Calculated properties

At the r²SCAN level, BaI2 in Pmn21 shows a total magnetic moment per atom of 0.00 Bohr magnetons per atom.
According to r²SCAN+D4, LiAlTe2 in P3m1 has a total magnetic moment per atom of 0.00 Bohr magnetons per atom.
At the r²SCAN+U+rVV10 level, iron molybdenum chloride (Fe3Mo2Cl12) in P1, triclinic shows a total magnetic moment per atom of 0.24 Bohr magnetons per atom.
According to r²SCAN, titanium molybdenum arsenide (TiMoAs2) in Pmc21, orthorhombic has a total magnetic moment per atom of 0.00 Bohr magnetons per atom.
At the r²SCAN+rVV10 level, Hf4Al3 intermetallic in P6/mmm, hexagonal shows a total magnetic moment per atom of 0.00 Bohr magnetons per atom.
According to r²SCAN+rVV10, cubic BaCl2 has a total magnetic moment per atom of 0.00 Bohr magnetons per atom.
According to r²SCAN, lead tin oxide (PbSn2O6) in Cm, monoclinic has a total magnetic moment per atom of 0.00 Bohr magnetons per atom.
At the r²SCAN level, copper manganese vanadium oxide (CuMnVO4) in Cmcm, orthorhombic shows a total magnetic moment per atom of 0.00 Bohr magnetons per atom.